First-principles data

Q: What does LDA give for ZnCdMg2O4 (R-3m)?
A: The unit cell volume (hexagonal axes) is 240.2 Å³ and the number of formula units Z is 3.

Q: What does PET-MAD-S 1.6 (machine-learned potential) give for RhIr3LaCa (R-3m)?
A: The unit cell volume (hexagonal axes) is 663.9 Å³ and the number of formula units Z is 6.